Simulation summary

HSE06 predicts that the bismuth self-interstitial (Bi_{i}) in Bi4Cu3La3 (I-43d, no. 220) has a (+/0) charge transition level above the VBM of 0.54 eV and a donor ionization energy (+/0) of 0.00 eV.
HSE06 gives the vacancy-vacancy pair (VO–VZn) in B4 OZn a (2+/+) charge transition level above the VBM of 0.03 eV, a (2+/+) charge transition level below the CBM of 2.50 eV, a (+/0) charge transition level above the VBM of 0.44 eV and a donor ionization energy (+/0) of 2.10 eV.